Simulation summary

cubic perovskite RbPbCl3 (space group Pm-3m) by r2SCAN + SOC => Seebeck coefficient S (undoped, DOS scattering, 600 K) 172 uV/K, Seebeck coefficient S (undoped, DOS scattering, 900 K) 126 uV/K